With r2SCAN, we obtain for tetragonal Ba6NiCd2 (space group I4/m) a magnetic moment of 0.82 μB per formula unit.

With PBEsol, we obtain for rhombohedral CoAl (space group R-3m) (remark: another spin order may be lower) a magnetic moment of 0.62 μB per formula unit.

Calculations on La6Co2Ag (space group Immm) with r2SCAN yield a magnetic moment of 0.00 μB per formula unit.

Calculations on YHf2 (space group P6/mmm) with r2SCAN yield a magnetic moment of 0.00 μB per formula unit.

Calculations on rhombohedral Ho6WO12 (space group R-3) with PBE (remark: 4f moments left out) yield a magnetic moment of 0.00 μB per formula unit.

With PBEsol, we obtain for tetragonal FeNi2 (space group I4/mmm) a magnetic moment of 3.73 μB per formula unit.

With r2SCAN, we obtain for monoclinic Ni30OsSi9 (space group Cm) a magnetic moment of 6.71 μB per formula unit.

Calculations on tetragonal LiFe2AlRh2O8 (space group P4_32_12) with r2SCAN+U yield a magnetic moment of 0.00 μB per formula unit.

Calculations on ErCu4Al (space group P-6m2) with r2SCAN (remark: 4f moments left out) yield a magnetic moment of 0.00 μB per formula unit.

Calculations on MnU2O2Se3 (space group I4/mmm) with r2SCAN yield a magnetic moment of 9.00 μB per formula unit.

With r2SCAN+rVV10, we obtain for cubic Nb3V (space group Fm-3m) a magnetic moment of 0.00 μB per formula unit.

With r2SCAN, we obtain for trigonal MnCuGe (space group P3m1) a magnetic moment of 4.00 μB per formula unit.

With r2SCAN, we obtain for rhombohedral MnPd3O8 (space group R-3m) a magnetic moment of 0.00 μB per formula unit.

Calculations on NiIrTaTe2 (space group P63mc) with r2SCAN+rVV10 yield a magnetic moment of 0.00 μB per formula unit.

With vdW-DF-cx, we obtain for Bi2O2Se (space group I4/mmm) a magnetic moment of 0.00 μB per formula unit.

With r2SCAN, we obtain for cubic Fe8Co7Cu (space group Pm-3m) a magnetic moment of 36.73 μB per formula unit.

With TM, we obtain for CrCo7 (space group P-6m2) (remark: doubtful) a magnetic moment of 7.29 μB per formula unit.

Calculations on FeCu (space group P4/mmm) with LDA yield a magnetic moment of 2.36 μB per formula unit.

With PBE, we obtain for KCo2S2 (space group I4/mmm) a magnetic moment of 1.87 μB per formula unit.

Calculations on tetragonal Sc2TiFeRh4B2 (space group P4/mbm) with r2SCAN (remark: the magnetic order is undecided) yield a magnetic moment of 0.29 μB per formula unit.

With r2SCAN, we obtain for AgGaI4 (space group I-4) a magnetic moment of 0.00 μB per formula unit.

Calculations on orthorhombic HfCo (space group Immm) with r2SCAN yield a magnetic moment of 0.00 μB per formula unit.

Calculations on monoclinic Ti4Ta4W3 (space group C2/m) with r2SCAN yield a magnetic moment of 0.00 μB per formula unit.

With r2SCAN, we obtain for cubic Be5Al (space group F-43m) a magnetic moment of 0.00 μB per formula unit.

Calculations on triclinic HfTiV2O8 (space group P1) with r2SCAN (remark: another spin order may be lower) yield a magnetic moment of 2.00 μB per formula unit.

With r2SCAN, we obtain for Mg2MnRuN4 (space group P1) a magnetic moment of 0.00 μB per formula unit.

With PBE, we obtain for trigonal Zr2VSe3Te3 (space group P3m1) (remark: another spin order may be lower) a magnetic moment of 1.20 μB per formula unit.

Calculations on tetragonal Nb5Cr4Ru (space group P4/mmm) with r2SCAN yield a magnetic moment of 2.18 μB per formula unit.

With r2SCAN, we obtain for orthorhombic Ca3MgTe4 (space group Cmmm) a magnetic moment of 0.00 μB per formula unit.

With r2SCAN+rVV10, we obtain for CaCu5-type LaCu5 (space group P6/mmm) a magnetic moment of 0.00 μB per formula unit.

Calculations on BeMnAl2O6 (space group P-1) with r2SCAN+U yield a magnetic moment of 0.00 μB per formula unit.

With r2SCAN, we obtain for tetragonal MgMnGe (space group P4/nmm) (remark: other calculations of this phase find no net moment) a magnetic moment of 3.11 μB per formula unit.